compound & symmetry & theory & remark & result \\
\hline
IrRh2Co5 & I4/mmm & BEEF-vdW & another spin order may be lower & total magnetic moment 9.99 μB per formula unit \\
Al$_{6}$TiLi & P4/mmm & r²SCAN & - & net moment 0.00 μB/formula unit \\
GaRhSc$_{2}$ & Fm-3m & r²SCAN+rVV10 & - & net magnetisation 0.00 μB per formula unit \\
Mn2Co4PdPtNi8 & I-42m & r²SCAN & another spin order may be lower & magnetic moment 20.85 μB/formula unit \\
RbKSn2F6 & R3 & DFT-LDA & - & net magnetic moment 0.00 μB per formula unit \\
Co$_{3}$Mn & Pmmm & vdW-DF & another spin order may be lower & magnetic moment per formula unit 4.50 μB \\
Zr5Si2Bi2 & Cmce & r²SCAN & - & total magnetic moment per formula unit 0.00 μB \\
Rb2Ca2NpO6 & C2/m & r²SCAN+U & - & total magnetic moment per formula unit 1.00 Bohr magnetons \\
Hf8FeCoZn2 & I4/mmm & GGA-PBEsol & another spin order may be lower & magnetic moment 0.92 μB/formula unit \\
Mn$_{2}$LaP$_{2}$ & I4/mmm & r²SCAN & - & total magnetic moment per formula unit 0.00 μB \\
Pt4Si & P4/nmm & r²SCAN & - & total magnetic moment 0.00 μB/formula unit \\
Ni$_{4}$ZnO$_{5}$ & R-3m & r²SCAN+U & - & net moment 0.00 μB/formula unit \\